| formula | symmetry | method | result |
|---|---|---|---|
| AgZr$_2$ | I4/mmm | r²SCAN | volume of the conventional unit cell 127.8 Å³; number of formula units Z 2 |
| IrAg2In3 | P2/m | HSE06 | volume of the conventional unit cell (Z = 1) 115.1 Å³; volume per atom 19.18 Å³ |
| NiCu$_2$O$_4$ | Fd$\bar{3}$m | r²SCAN | volume of the conventional unit cell 554.4 Å³; number of atoms in the cell 56 |
| Li$_4$OI$_2$ | I4/mmm | r²SCAN+D3(BJ)-ATM | volume of the conventional unit cell 255.0 Å³; number of atoms in the cell 14; volume per atom 18.21 Å³ |
| Sn$_2$CoO$_2$F$_3$ | C2/m | r²SCAN+U+rVV10 | volume of the conventional unit cell 463.0 Å³; number of atoms in the cell 32 |
| Sn$_2$ClF$_5$ | I4mm | HSE06 | volume of the conventional unit cell (Z = 2) 361.3 Å³ |
| SnHf$_3$Se$_8$ | P$\bar{3}$m1 | LDA | volume of the conventional unit cell 287.7 Å³; number of atoms in the cell 12 |
| Na$_2$BrI | P4/mmm | PET-OMat-S (machine-learned potential) | volume of the conventional unit cell 126.0 Å³; number of atoms in the cell 4 |
| Li$_5$AsH$_2$ | Cmmm | r²SCAN+rVV10 | volume of the conventional unit cell 187.5 Å³; number of atoms in the cell 16; volume per atom 11.72 Å³ |
| Ga$_2$In$_2$Y | I4/mmm | r²SCAN | volume of the conventional unit cell 237.5 Å³; number of atoms in the cell 10 |
| Mo$_4$Ca$_3$Ba$_9$N$_{16}$ | P2$_1$ | r²SCAN | volume of the conventional unit cell (64 atoms) 1267 Å³ |
| C9H11BrN2O4 | P21 | r²SCAN+rVV10 | volume of the conventional unit cell 544.9 Å³; number of formula units Z 2 |
| OsSr$_2$H$_6$ | Fm$\bar{3}$m | r²SCAN | volume of the conventional unit cell (Z = 4) 441.9 Å³ |
| Al$_3$PAs$_2$ | P3m1 | GFN1-xTB (tight binding) | volume of the conventional unit cell (6 atoms) 128.9 Å³ |
| I$_3$Br | P$\bar{1}$ | r²SCAN+rVV10 | volume of the conventional unit cell 337.0 Å³; number of atoms in the cell 8 |
| Cd3SSeTe | Imm2 | PBE | volume of the conventional unit cell 366.2 Å³; number of formula units Z 2 |
| AlInP$_2$ | P3m1 | PBE | volume of the conventional unit cell 93.96 Å³; number of formula units Z 1; volume per atom 23.49 Å³ |
| HgGeSeTe | P4/mmm | PBEsol | volume of the conventional unit cell 98.23 Å³; number of atoms in the cell 4 |
| Sc$_2$Cu$_2$Sr$_3$O$_5$S$_2$ | I4/mmm | rev-vdW-DF2 | volume of the conventional unit cell 427.6 Å³; number of formula units Z 2 |
| Mg3Ni2PtIn3 | P-62m | r²SCAN | volume of the conventional unit cell 155.4 Å³; number of atoms in the cell 9 |
| Rh$_8$La$_4$P$_9$ | Cmcm | r²SCAN | volume of the conventional unit cell (84 atoms) 1440 Å³ |
| L10 ZnPt | - | PBE | volume of the conventional unit cell 29.16 Å³; number of atoms in the cell 2 |
| Na2Co2S2Cl | I4/mmm | r²SCAN+rVV10 | volume of the conventional unit cell (14 atoms) 250.3 Å³; volume per atom 17.88 Å³ |
| Ti3MoRu3Co | P4mm | PBEsol | volume of the conventional unit cell (Z = 1) 110.9 Å³; volume per atom 13.86 Å³ |
| GePb$_4$C$_4$Sn | I$\bar{4}$ | PBEsol | volume of the conventional unit cell 398.0 Å³; number of formula units Z 2; volume per atom 19.90 Å³ |
| MAX-phase GaNb$_2$C | - | OFR2 | volume of the conventional unit cell 114.0 Å³; number of formula units Z 2 |
| SrPdCuGe2 | I-4m2 | HSE06 | volume of the conventional unit cell (10 atoms) 193.6 Å³ |
| Ga$_2$Ca | P6/mmm | PET-OMat-S (machine-learned potential) | volume of the conventional unit cell 66.83 Å³; number of formula units Z 1 |
| WO$_3$ | P$\bar{4}$2$_1$m | WC | volume of the conventional unit cell 223.8 Å³; number of formula units Z 4 |
| Ba3SrTaNbO9 | P3m1 | OFR2 | volume of the conventional unit cell 231.8 Å³; number of formula units Z 1 |
| Co$_2$CsAs$_2$ | I4/mmm | r²SCAN | volume of the conventional unit cell (Z = 2) 214.6 Å³ |
| WTiCN | P3m1 | PBE | volume of the conventional unit cell 83.07 Å³; number of atoms in the cell 8; volume per atom 10.38 Å³ |